{"compound": "HfSnO4", "space_group": "Cmmm", "system": "temperature: 300", "method": "Boltzmann equation in the hybrid HSE06", "orientationally averaged κph at room temperature from the BTE with HSE06 force constants [W/m·K]": 33.65, "lowest principal lattice thermal conductivity (LTC) at room temperature from an HSE06 phonon BTE calculation [W/m·K]": 25.49, "κL,max/κL,min at room temperature (HSE06, BTE)": 1.87, "mean relative phonon linewidth at room temperature (BTE, HSE06) [%]": 1.03, "coherence fraction κC/κL at room temperature (HSE06, BTE) [%]": 0.95}
{"compound": "Lu2ZrO5", "space_group": "Cmcm", "system": "temperature: 300", "method": "Boltzmann equation in the hybrid HSE06", "orientationally averaged κph at room temperature from the BTE with HSE06 force constants [W/m·K]": 12.05, "lowest principal lattice thermal conductivity (LTC) at room temperature from an HSE06 phonon BTE calculation [W/m·K]": 9.09, "κL,max/κL,min at room temperature (HSE06, BTE)": 1.56, "mean relative phonon linewidth at room temperature (BTE, HSE06) [%]": 1.68, "coherence fraction κC/κL at room temperature (HSE06, BTE) [%]": 2.44}
{"compound": "BaSiF6", "space_group": "R-3m", "system": "temperature: 300", "method": "Boltzmann equation in the hybrid HSE06", "orientationally averaged κph at room temperature from the BTE with HSE06 force constants [W/m·K]": 2.16, "lowest principal lattice thermal conductivity (LTC) at room temperature from an HSE06 phonon BTE calculation [W/m·K]": 1.84, "κL,max/κL,min at room temperature (HSE06, BTE)": 1.52, "mean relative phonon linewidth at room temperature (BTE, HSE06) [%]": 2.45, "coherence fraction κC/κL at room temperature (HSE06, BTE) [%]": 8.99}
{"compound": "WO3", "space_group": "P63", "system": "temperature: 300", "method": "Boltzmann equation in the hybrid HSE06", "orientationally averaged κph at room temperature from the BTE with HSE06 force constants [W/m·K]": 8.03, "lowest principal lattice thermal conductivity κ_lat at room temperature with the HSE06 hybrid functional [W/m·K]": 6.94, "lattice thermal conductivity anisotropy κ_max/κ_min at room temperature (HSE06)": 1.5, "mean fractional phonon linewidth ⟨Γ/ω⟩ at room temperature from HSE06 [%]": 1.6, "coherence fraction κC/κL at room temperature (HSE06, BTE) [%]": 7.46}
{"compound": "Ag2HgGeTe4", "space_group": "I-4", "system": "temperature: 300", "method": "Boltzmann equation in the hybrid HSE06", "orientationally averaged κph at room temperature from the BTE with HSE06 force constants [W/m·K]": 0.769, "lowest principal lattice thermal conductivity (LTC) at room temperature from an HSE06 phonon BTE calculation [W/m·K]": 0.76, "κL,max/κL,min at room temperature (HSE06, BTE)": 1.01, "mean relative phonon linewidth at room temperature (BTE, HSE06) [%]": 5.79, "coherence fraction κC/κL at room temperature (HSE06, BTE) [%]": 10.71}